Simulation summary

Formula	Symmetry	Theory	Result
CuY₃Zn₂	P4/mmm	PET-OMAD-S (machine-learned potential)	cell volume V (Z = 1) 127.6 Å³; volume per atom 21.26 Å³
Ag₂AuNTe₄	P4̄2₁m	LDA	cell volume V 402.6 Å³; number of formula units Z 2
Sr2Y4Au4ZnAgIn6	Imm2	r2SCAN	cell volume V (Z = 2) 852.9 Å³; volume per atom 23.69 Å³
COTi₂	R3m	PBEsol	cell volume V (hexagonal axes, 12 atoms) 118.0 Å³
Ba₂OS₅Sn₂	I4/mmm	SevenNet-l3i5 (machine-learned potential)	cell volume V 488.9 Å³; number of atoms in the cell 20
Sn2GeSi	Pmm2	LDA	cell volume V (4 atoms) 107.3 Å³
TaZr2C3	I4/mmm	PBEsol	cell volume V 144.9 Å³; number of formula units Z 2
C₂MoNb	P6̄2m	PBEsol	cell volume V 128.6 Å³; number of formula units Z 3; volume per atom 10.72 Å³
AuGa₂LaRu	P4/nmm	PBEsol	cell volume V 195.3 Å³; number of atoms in the cell 10
CaF₆Sn₂	P1̄	r2SCAN+rVV10	cell volume V (18 atoms) 287.5 Å³; volume per atom 15.97 Å³
Co₆Ge₄Si₂Ti	P6̄m2	PBEsol	cell volume V (Z = 1) 157.2 Å³
Fe3Si	Fm-3m	HSE06	cell volume V (Z = 4) 189.0 Å³; volume per atom 11.81 Å³
AsBeNi₄	P6̄	r2SCAN	cell volume V 192.8 Å³; number of atoms in the cell 18
CdGa2SnO6	C2/c	HSE06	cell volume V 551.8 Å³; number of atoms in the cell 40
Ag6PO5Br	F-43m	PBEsol	cell volume V 828.5 Å³; number of formula units Z 4
GeHfN₈Si₄	I4̄	PBEsol	cell volume V 299.7 Å³; number of formula units Z 2
Ba2Sc2Sn2O	I4/mmm	LDA	cell volume V 358.9 Å³; number of atoms in the cell 14
N₂OSi₂	Cmc2₁	PET-OMAD-S (machine-learned potential)	cell volume V (Z = 4) 239.8 Å³; volume per atom 11.99 Å³
AlGaO₁₂Sc₂W₂	P3̄	PET-OMAD-S (machine-learned potential)	cell volume V (18 atoms) 190.4 Å³; volume per atom 10.58 Å³
CuGaSTe	Cc	r2SCAN+rVV10+SOC	cell volume V (Z = 4) 356.9 Å³; volume per atom 22.31 Å³
AlMo	P6₃/mmc	SCAN	cell volume V (Z = 2) 61.18 Å³
Ba₂C₂I	C2/c	PBEsol	cell volume V 584.0 Å³; number of formula units Z 4
Co₂SnTi₂	R3̄m	r2SCAN	cell volume V (hexagonal axes, 15 atoms) 217.8 Å³
FePdV₂	P4/mmm	PBE	cell volume V (Z = 1) 51.96 Å³; volume per atom 12.99 Å³
RuAl2	Fm-3m	SCAN	cell volume V 194.6 Å³; number of atoms in the cell 12
Cu₄O₉P₂	P1̄	r2SCAN+U	cell volume V 338.4 Å³; number of formula units Z 2
MnO₂₄P₆Ti₄	R3̄	r2SCAN+U	cell volume V (hexagonal axes) 1339 Å³; number of atoms in the cell 105
AsGa	P6₃/mmc	r2SCAN	cell volume V (4 atoms) 76.43 Å³
CdF₆Hf	Fm3̄m	PBEsol	cell volume V (Z = 4) 598.9 Å³
CrO₆SrTe	C2/c	r2SCAN+U+rVV10	cell volume V (Z = 4) 483.5 Å³
Cu2MgGeS2Te2	Fmm2	HISS	cell volume V (32 atoms) 750.5 Å³
Cd₄I₃P₂	Pa3̄	r2SCAN	cell volume V (72 atoms) 2148 Å³; volume per atom 29.83 Å³